compound, space group, method, result
KMnOF3, Pmmm, r2SCAN+U, unit-cell volume 82.26 Å³; number of atoms in the cell 6
CaTlBr3, "Pm-3m, no. 221", DFT (r2SCAN), unit cell volume 179.2 Å³; number of formula units Z 1
T-phase NbAgO3, -, MACE-MPA-0 (machine-learned potential), cell volume 127.3 Å³; number of formula units Z 2
Ag2CO3, P1, r2SCAN+D4, conventional cell volume 226.4 Å³; number of formula units Z 3
In16CoFe2Y4, "P4/mmm, no. 123", DFT-PBE, unit cell volume (23 atoms) 534.1 Å³
BiSCl, "P3m1, no. 156", HSE06+D3(BJ), unit-cell volume 80.55 Å³; number of atoms in the cell 3; volume per atom 26.85 Å³
PtBa4P, "P2/m, no. 10", DFT (r2SCAN), unit-cell volume 291.6 Å³; number of formula units Z 1; volume per atom 48.60 Å³
FeNi3Ge3As, Pm, DFT (r2SCAN), cell volume V (8 atoms) 107.5 Å³
NiHfSr2O6, "Fm-3m, no. 225", DFT (r2SCAN), conventional cell volume (Z = 4) 477.7 Å³; volume per atom 11.94 Å³
CaNa2GeCl6, "R3, no. 146", MACE-MPA-0 (machine-learned potential), "unit cell volume (hexagonal axes, 30 atoms) 800.5 Å³"
CaBaLi2P2, "P-3m1, no. 164", DFT (r2SCAN), volume of the unit cell 132.5 Å³; number of formula units Z 1
Bi4S5Te, "C2/m, no. 12", PBE+D3(BJ), unit cell volume 535.9 Å³; number of formula units Z 2
RuCuBaAs2, "I-4m2, no. 119", PET-OMAD-S (machine-learned potential), unit cell volume (10 atoms) 206.0 Å³; volume per atom 20.60 Å³
GdLaPd4, F-43m, PET-OMat-S (machine-learned potential), cell volume 476.0 Å³; number of atoms in the cell 24
SiC, Pmma, DFT (r2SCAN), cell volume 85.13 Å³; number of formula units Z 4
MgCrP4O12, C2/c, r2SCAN+U, cell volume V 871.9 Å³; number of atoms in the cell 72; volume per atom 12.11 Å³